Computed values

Ca₃Li₄Si₂N₆ (C2/m, monoclinic)
functional: r2SCAN
density: 2.87 g/cm³
energy above competing phases: -28 meV/atom
cohesive energy: 4.53 eV/atom

InAuTh (P6̄2m, hexagonal)
functional: r2SCAN
density: 12.23 g/cm³
energy above competing phases: 47 meV/atom
cohesive energy: 4.58 eV/atom
states at Fermi level: 0.43 per eV per atom

Eu₃SiO₅ (P6₃mc, hexagonal)
functional: r2SCAN
density: 6.73 g/cm³
cohesive energy: 5.97 eV/atom

VRb₃Cl₆ (R3̄m, rhombohedral)
functional: r²SCAN+U
density: 2.58 g/cm³

Zn₂IrEuSb (I4mm, tetragonal)
functional: r2SCAN
density: 9.36 g/cm³
cohesive energy: 3.44 eV/atom
states at Fermi level: 0.62 per eV per atom

TaAgNa₂O₄ (P2/c, monoclinic)
functional: r2SCAN
density: 6.53 g/cm³
cohesive energy: 5.15 eV/atom

ZnIrZrLu (P4/nmm, tetragonal)
functional: r2SCAN
density: 11.41 g/cm³
cohesive energy: 5.34 eV/atom
states at Fermi level: 0.414 per eV per atom

LuMn2Ge2 (I4/mmm)
functional: r2SCAN
density: 8.18 g/cm³
energy above competing phases: -26 meV/atom
cohesive energy: 4.21 eV/atom
states at Fermi level: 0.58 per eV per atom

Ti₃B₄ (Immm, orthorhombic)
functional: r2SCAN
density: 4.58 g/cm³
energy above competing phases: -5 meV/atom
cohesive energy: 6.54 eV/atom
states at Fermi level: 0.30 per eV per atom
observed: density = 4.56 g/cm³ (orthorhombic, theoretical density)

UHg₂O₄ (R3̄m, rhombohedral)
functional: r²SCAN+rVV10
density: 10.44 g/cm³
cohesive energy: 4.68 eV/atom

U₂Ni₆O₁₁ (P4/mmm, tetragonal)
functional: r²SCAN+U
density: 7.15 g/cm³
energy above competing phases: 54 meV/atom

NiMn₂Ba₂Sb₄ (P4mm, tetragonal)
functional: PBE
density: 6.38 g/cm³
energy above competing phases: 56 meV/atom
cohesive energy: 3.50 eV/atom
states at Fermi level: 0.49 per eV per atom

cobalt disulfide (CoS₂) (Pa3̄, cubic)
functional: r2SCAN
density: 4.84 g/cm³
energy above competing phases: -29 meV/atom
cohesive energy: 4.01 eV/atom
states at Fermi level: 0.32 per eV per atom
observed: density = 4.8213 g/cm³ (cattierite, X-ray density)

K3P (P63cm)
functional: LAK
density: 1.80 g/cm³
energy above competing phases: -39 meV/atom

PdMnLaSi₂ (I4̄m2, tetragonal)
functional: r2SCAN
density: 6.42 g/cm³
energy above competing phases: -28 meV/atom
cohesive energy: 4.94 eV/atom
states at Fermi level: 0.30 per eV per atom

BeBaSi (P6₃/mmc, hexagonal)
functional: PBE
density: 4.00 g/cm³
energy above competing phases: 134 meV/atom
cohesive energy: 3.56 eV/atom
states at Fermi level: 0.43 per eV per atom